DFT results

We ran PBEsol+DMFT on Cr₃N₂ (#166) (-1.6% [11̄00] uniaxial strain) and found that its Sommerfeld coefficient is 12.715 mJ/(mol K²).